Within r2SCAN+rVV10, triclinic C₁₄H₁₂AgN₃O₅ [P1̄, No. 2] is found to have a mean Bader charge (Ag) of 0.65 e, a mean Bader charge (C) of 0.30 e, a mean Bader charge (O) of -0.80 e, a mean Bader charge (N) of -0.59 e and a mean Bader charge (H) of 0.08 e.

Within r2SCAN with HSE06 band edges, O on P's site in SrGe2P2 [P42mc] is found to have a transition level above valence band (+1/-1) of 0.74 eV and a transition level below conduction band (+1/-1) of 0.38 eV.

Sc2PdPt9 [P4/mmm] was studied in r2SCAN, where its mean Bader basin volume (Sc) equals 9.0 Å³, its mean Bader basin volume (Pd) equals 13.9 Å³ and its mean Bader basin volume (Pt) equals 17.2 Å³.

CaMg2In [Pmmn] was studied in r2SCAN, where its width of hyperbolic range equals 0.00 eV and its mean interband ε2 from 800 to 2500 nm equals 38.

rhombohedral LuRhH₆ [R3̄m, No. 166] was studied in HSE06, where its mean electron effective mass equals 0.48 m_e.

Within r2SCAN+rVV10, RbKIn2Br4 [P2/m] is found to have a volume of 37 Å³/atom.

Within GW (G0W0 from r2SCAN), rhombohedral K₅CuSb₂ [R3̄m, No. 166] is found to have a calculated band gap of 1.8 eV.

Within HSE06 with spin-orbit coupling, zinc-blende InSb [F-43m] is found to have a calculated band gap of 0.1 eV. In experiments on it, the band gap is 0.18 eV (cubic, 300 K).

Mg2Tl [P-62m] was studied in PBEsol + spin-orbit coupling, where its superconducting gap equals 0.11 meV, its London penetration depth equals 46 nm, its coherence length equals 1000 nm, its Sommerfeld coefficient with phonon enhancement equals 4.0 mJ/(K² mol of formula units), its states of both spins at Fermi level equals 0.37 per eV per atom and its plasma energy equals 5.3 eV.

orthorhombic IrAuCu₄ [Pmmm, No. 47] was studied in PET-OMat-S (machine-learned potential), where its bulk modulus equals 162 GPa.

tetragonal ScMgPt₅Si₂ [P4/mmm, No. 123] was studied in r2SCAN, where its plasma frequency equals 3.38 eV, its rms Fermi velocity equals 3.97 ×10⁵ m/s, its resistivity times mean free path equals 19.5 ×10⁻¹⁶ Ω m², its lowest plasma frequency equals 3.12 eV, its highest plasma frequency equals 3.50 eV and its resistivity times mean free path along best axis equals 18.1 ×10⁻¹⁶ Ω m².

Within r2SCAN, AgAlSiSe4 [I-4] is found to have a lowest optical phonon at the zone centre (negative if imaginary) of 50.52 cm⁻¹, a mean lattice thermal conductivity at 300 K of 2.042 W/(m K), a lattice thermal conductivity across the c axis at 300 K of 2.053 W/(m K), a lattice thermal conductivity along the c axis at 300 K of 2.020 W/(m K) and a mean lattice thermal conductivity at 300 K with a single isotope of each element of 2.067 W/(m K).

Within r2SCAN, the (10-1) surface of two-layer pseudowollastonite (CaSiO3) [C2/c] (ending in O over Ca, from the bulk band edges) is found to have a surface ionization energy of 7.7 eV.

An oxygen vacancy defect (Vac_O) in orthorhombic Sr₂GeO₄ [Fddd, No. 70] was studied in DD-RSH-CAM (remark: further charges may be stable), where its transition level above valence band (+2/0) equals 4.21 eV and its transition level below conduction band (+2/0) equals 3.10 eV.

Within HSE06, trigonal Zr₂CuAuGa₂ [P3m1, No. 156] is found to have a calculated band gap with spin-orbit coupling of 0.00 eV.

orthorhombic Mn₅Pd₆Au [Immm, No. 71] was studied in r2SCAN, where its states at Fermi level with spin-orbit coupling equals 0.18 per eV per atom.

Within r2SCAN, tetragonal Zr₂RuRh [P4/mmm, No. 123] is found to have a field gradient Vzz (Zr) of 1.37 ×10²¹ V/m², a field gradient's asymmetry (Zr) of 0.59, a quadrupole coupling size (Zr) of 5.83 MHz, a highest NQR line (Zr) of 1.65 MHz, a field gradient Vzz (Ru) of -2.01 ×10²¹ V/m² and a field gradient's asymmetry (Ru) of 0.00.

hexagonal Ca₂IrZn₃ [P6₃/mmc, No. 194] was studied in r2SCAN, where its permittivity at 633 nm (ε1) equals -7.9 and its permittivity at 633 nm (ε2) equals 13.

monoclinic Sr₆Sb₂AsP [P2₁/c, No. 14] was studied in r2SCAN+rVV10, where its volume equals 37 Å³/atom.

monoclinic Li₂SO₄·H₂O [P2₁, No. 4] was studied in r2SCAN, where its elastic constant (C44) equals 29.8 GPa, its elastic constant (C55) equals 18.7 GPa, its elastic constant (C66) equals 15.4 GPa, its elastic constant (C15) equals -2.9 GPa, its elastic constant (C25) equals 3.7 GPa and its elastic constant (C35) equals 2.0 GPa.

N on O's site in hexagonal La2O3 [P-3m1] was studied in r2SCAN, against HSE06's band edges, where its defect's donor level, below the conduction-band bottom equals 3.54 eV, its depth of N's deepest level equals 2.30 eV and its defect's acceptor level, above the valence-band top equals 2.30 eV.

Within r2SCAN, the double perovskite Sr₂YSbO₆ (001) surface (2 O termination above YSb and, on the other side, O termination above 2 Sr) is found to have a mean surface energy of 1.23 J/m², a filled surface states above valence top of 0.60 eV, an empty surface states below conduction bottom of 1.43 eV and a mean tensile surface stress averaged over directions of 1.2 N/m.

Within r2SCAN, Ca3RhGa3 [C2/m] is found to have a net magnetic moment of 0.0 μB/atom.

rhombohedral CoSnO₃ [R3̄, No. 148] was studied in r2SCAN+U shifted to the HSE06 gap, where its refractive index at 589 nm (across c) equals 2.09 and its refractive index at 589 nm (along c) equals 2.04.